Calculated properties

[DFT (r2SCAN)] InHfAu2 (110) surface [#225], InHfAu2-terminated, with InHfAu2 beneath: surface energy per unit area = 1.12 J m-2